3C-silicon carbide, point defect C_Si, in the growth that favours it most
functional: r2SCAN with HSE06 band edges
E_f(q = 0, E_F = E_VBM): 3.31 eV

MgInGaF6 (No. 149), at 300 K
functional: r²SCAN
median MFP of heat-carrying phonons: 1.9 nm
median group velocity of heat-carrying phonons: 1.7 km s⁻¹
κ-weighted median phonon relaxation time: 1.1 ps

Ba4SiSeI2 (No. 10)
functional: HSE06
theoretical smallest direct gap: 0.33 eV
theoretical E_gap with SO coupling: 0.33 eV
theoretical SOC-corrected minimum direct gap: 0.33 eV

Ti4WC5 (No. 166)
functional: r²SCAN
CIE 1976 lightness: 71
colour parameter a*: -1
b* coordinate in CIELAB colour space: -4
CIELAB chroma C*: 4

BaIn2P2 (No. 194)
functional: r2SCAN with spin–orbit coupling
spin splitting of the valence band: 0.00 meV
valence-band spin-splitting coefficient α: 0.00 eV Å
spin-orbit-induced spin splitting in the conduction band: 0.00 meV
conduction-band spin-splitting coefficient α: 0.00 eV Å

V2WCr (No. 216)
functional: r²SCAN
net spin moment: 0.00 Bohr magnetons per atom

SbPS4 (antimony thiophosphate) (No. 2), point defect V_S, site 2i at 0.2 0.87 0.75
functional: DD-RSH-CAM
remark: further charges may be stable
E(2+/0) - E_VBM: 0.81 eV
E_CBM - E(2+/0): 2.40 eV
E(0/1-) - E_VBM: 2.62 eV
E_CBM - E(0/1-): 0.59 eV
E(1-/2-) - E_VBM: 2.85 eV
E_CBM - E(1-/2-): 0.36 eV

Sc4IrAl (No. 216)
functional: r²SCAN
remark: metallic, and in good metals electrons carry most of the heat
K/μ: 2.49
compressional wave velocity: 5.00 km s⁻¹
shear sound velocity: 2.56 km s⁻¹
average sound velocity: 2.86 km s⁻¹
Debye temperature: 309 K
amorphous limit of the lattice thermal conductivity: 0.74 W/m-K